DFT results

ordered Ba0.5Ca0.5Te in R3m, rhombohedral by PBEsol -> lowest optical phonon at the zone centre (negative if imaginary) 77.12 cm⁻¹, mean lattice thermal conductivity at 300 K 3.100 W/(m K), lattice thermal conductivity across the c axis at 300 K 3.011 W/(m K), lattice thermal conductivity along the c axis at 300 K 3.279 W/(m K), mean lattice thermal conductivity at 300 K with a single isotope of each element 3.152 W/(m K)
RbGd2CuS4 in Cmcm, orthorhombic by r2SCAN -> rms displacement at 298 K (Cu, a) 0.117 Å, rms displacement at 298 K (Cu, b) 0.115 Å, rms displacement at 298 K (Cu, c) 0.101 Å, rms displacement at 298 K (S, a) 0.086 Å, rms displacement at 298 K (S, b) 0.094 Å, rms displacement at 298 K (S, c) 0.097 Å
Zr4Co3Ru in Pmmm, orthorhombic by r2SCAN + SOC -> orbital moments (spins along c, Ru) 0.002 μB
Ca4Zn2Ga in R-3m by r2SCAN -> unscreened plasma energy of free electrons 3.28 eV, lowest plasmon 9.68 eV, plasmonic quality −ε1/ε2 at 633 nm 1.1, sunlight absorbed by an opaque piece 32 %, daylight through a 10 nm film 44 %, width of hyperbolic range 0.00 eV